Calculated properties

Task: estimate the r2SCAN+rVV10 shifted to the HSE06 gap result for ordered W0.5Mo0.5Te2 (space group No. 35).
Answer: refractive index at 589 nm (along a) 4.95, refractive index at 589 nm (along b) 3.85 and refractive index at 589 nm (along c) 4.82